Computed values

compound & space group & theory & result \\
\hline
Al1 As4 Ga4 P1 & R3m, rhombohedral & DFT (PBEsol) & unit cell volume (hexagonal axes) 665.3 Å³; number of formula units Z 3 \\
Tl2MgHfO6 & R3 & DFT (r2SCAN) & unit cell volume (hexagonal axes, Z = 3) 379.8 Å³ \\
Ag3 O2 Rb1 & Cmme, orthorhombic & DFT (r2SCAN) & unit cell volume 566.6 Å³; number of formula units Z 4; volume per atom 23.61 Å³ \\
OsSe2 & Pa-3 & DFT (r2SCAN) & unit cell volume (12 atoms) 213.4 Å³; volume per atom 17.78 Å³ \\
FePSe & Immm & PET-OMat-S (machine-learned potential) & unit cell volume (12 atoms) 180.5 Å³ \\
Ge2 La1 Ni2 & I4/mmm, tetragonal & DFT (r2SCAN) & unit cell volume 173.3 Å³; number of formula units Z 2; volume per atom 17.33 Å³ \\
Au3 Mg2 Ni1 & R-3m, rhombohedral & PET-OMat-S (machine-learned potential) & unit cell volume (hexagonal axes) 320.4 Å³; number of formula units Z 3 \\
Ni7 Si3 & C2/m, monoclinic & DFT (r2SCAN) & unit cell volume (Z = 2) 211.8 Å³; volume per atom 10.59 Å³ \\